Computed values

r2SCAN predicts that Ni₂AuSn₄ (R3̄m) has a formation energy of -0.18 eV per atom. r2SCAN+rVV10 predicts that Al₃H₇S (P3m1) has a formation energy of -0.18 eV per atom. r2SCAN predicts that ZrTiPSe₂ (P2/m) (remark: doubtful: it includes the strain energy of another functional's geometry) has a formation energy of -1.40 eV per atom. PBEsol predicts that ordered Mg₀.₇₅Hg₀.₂₅Se (P4̄3m) has a formation energy of -0.95 eV per atom. PET-OMat-S (machine-learned potential) predicts that Zn₂Pb₃S₃Se₂ (Imm2) has a formation energy of -0.44 eV per atom. HSE06 gives Ti₂Pt₃ (Cmcm) (remark: doubtful: it includes the strain energy of another functional's geometry) a formation energy of -1.09 eV per atom. N12 gives CaIr₂SiPb (I4mm) a formation energy of -0.43 eV per atom. r2SCAN+D3(BJ) predicts that BaSrCa₂O₂Se₂ (P3m1) has a formation energy of -2.55 eV per atom. r2SCAN gives Nb₁₀Ga₆C (P3̄1m) a formation energy of -0.49 eV per atom. r2SCAN+rVV10 gives KBiSnBr6 (P42nm) a formation energy of -1.04 eV per atom. r2SCAN gives FrLiF₂ (C2/c) a formation energy of -2.97 eV per atom. r2SCAN+rVV10 gives K₂NaIn₃Cl₆ (C2/m) a formation energy of -1.57 eV per atom. r2SCAN predicts that SnGe₅Si (P2₁) has a formation energy of 0.04 eV per atom. r2SCAN gives Li₆Ag₃Sn (P4/mmm) a formation energy of -0.18 eV per atom. r2SCAN+rVV10 predicts that calcium hydroxybromide (C2/m) has a formation energy of -2.21 eV per atom. PBEsol predicts that Nb17O47 (P2/m) (remark: doubtful) has a formation energy of -2.37 eV per atom. r2SCAN gives MoPd₂ (Cmcm) a formation energy of -0.09 eV per atom. r2SCAN gives InZr₃N₂ (P6₃/mmc) a formation energy of -1.44 eV per atom. optB86b-vdW predicts that AlSiS₃ (R3̄) has a formation energy of -0.87 eV per atom. HSE06 predicts that Hg₄Be₃Se₂Te₅ (R3m) has a formation energy of -0.30 eV per atom. r2SCAN gives Li₄Am(BO₃)₂ (P4₂/mnm) a formation energy of -2.52 eV per atom. LDA gives MgYPdCu (F-43m) a formation energy of -0.49 eV per atom. optPBE-vdW gives MgCaGe₂P₄ (I4̄) a formation energy of -0.42 eV per atom. PET-OMAD-S (machine-learned potential) predicts that Zr₆ZnBiSb (P6̄) has a formation energy of -0.47 eV per atom.